K$_{2}$SrSnSe$_{4}$ (110) surface (I$\bar{4}$2m, no. 121) by r2SCAN+rVV10 (remark: about 2.3 eV more on a face of like energy) → depth of the conduction band minimum below the vacuum level in semilocal DFT 1.61 eV, surface semilocal ionization energy 3.96 eV